First-principles data

With PBEsol, we obtain for Mg2P3Sb (space group #36) a cell volume of 594.7 Å³ and a number of formula units Z of 4.
With optB88-vdW, we obtain for AlNbRu3Ti (space group #38) a volume of the unit cell (Z = 2) of 176.7 Å³ and a volume per atom of 14.73 Å³.
With HSE12, we obtain for BaLaMg4 (space group #216) a conventional cell volume of 747.5 Å³ and a number of atoms in the cell of 24.
Calculations on Ge5Ni3Pr2 (space group #72) with PBEsol yield a cell volume V (40 atoms) of 674.8 Å³ and a volume per atom of 16.87 Å³.
Calculations on HfSSeTl (space group #156) with r2SCAN+rVV10 yield a conventional cell volume of 102.3 Å³ and a number of formula units Z of 1.
Calculations on IrLaMg4 (space group #51) with r2SCAN yield a unit cell volume (Z = 2) of 280.2 Å³.
With r2SCAN+rVV10, we obtain for C13H15ClN2O (space group #4) a volume of the unit cell (64 atoms) of 569.0 Å³ and a volume per atom of 8.890 Å³.
With HSEsol, we obtain for AgInMgTi (space group #99) a volume of the unit cell of 73.92 Å³ and a number of atoms in the cell of 4.